First-principles data

Pu<sub>3</sub>AgNa<sub>4</sub>S<sub>8</sub> (R-3m) by r2SCAN => energy above hull 21 meV/atom, cohesive energy 4.14 eV/atom, states at Fermi level 0.49 per eV per atom, unenhanced Sommerfeld coefficient 18.6 mJ/(mol K²), density 5.41 g/cm³, formation energy with spin-orbit coupling -1.611 eV/atom